First-principles data

At the r²SCAN+rVV10 level, Pd1 Se3 Si1 in Pnnm shows a unit cell volume of 473.2 Å³, a number of atoms in the cell of 20 and a volume per atom of 23.66 Å³.
At the MACE-MPA-0 (machine-learned potential) level, Cd1 O1 Zr3 in Cmcm shows a unit cell volume of 368.5 Å³, a number of formula units Z of 4 and a volume per atom of 18.42 Å³.